Computed values

[r2SCAN+rVV10] CaLaPS in R3m, #160, (112̄0) face, terminated by CaLaPS over CaLaPS: S surface-atom displacement along the outward normal, referenced to the slab center = -0.14 Å, La surface-atom displacement along the outward normal, referenced to the slab center = -0.09 Å, Ca surface-atom displacement along the outward normal, referenced to the slab center = -0.24 Å, P surface-atom displacement along the outward normal, referenced to the slab center = 0.04 Å
[r2SCAN] Ca₂CuFeO₃S in P4/nmm, #129, (001) face, terminated by a half layer of Cu over S: Cu surface-atom displacement along the outward normal, referenced to the slab center = -0.64 Å
[r2SCAN] Al₃FeMn₂ in P4/mmm, #123, (103) face, terminated by Al3FeMn2 over Al3FeMn2: Al surface-atom displacement along the outward normal, referenced to the slab center = 0.15 Å, Mn surface-atom displacement along the outward normal, referenced to the slab center = 0.13 Å, Fe surface-atom displacement along the outward normal, referenced to the slab center = -0.26 Å
[r2SCAN+U] Sr3Fe2WO9 in C2/m, (110) surface, ending in half a plane of Fe over O (out of SrO3), half a plane of Fe, SrO2 (out of SrO3), half a plane of Fe and SrO: Fe surface-atom displacement along the outward normal, referenced to the slab center = -0.33 Å